Computed values

chalcopyrite CuFeSe<sub>2</sub> by HSE06 hybrid DFT → computed band gap 1.5 eV
CaCrO<sub>2</sub> in P4/mmm, tetragonal by HSE06 hybrid DFT → computed band gap 2.2 eV